Calculated properties

With PBEsol, we obtain for Sc3NbO (scandium niobium oxide) (Pm-3m) a directionally averaged bare plasma frequency of 3.810 eV, a direction-averaged ρλ of 9.800 10⁻¹⁶ Ω m², a Poisson's ratio from the Hill-averaged bulk and shear moduli of 0.284, a speed of sound (longitudinal, polycrystalline) of 6.245 km s⁻¹, a vt (polycrystal) of 3.427 km s⁻¹ and a Debye characteristic temperature from elastic data of 444.6 K.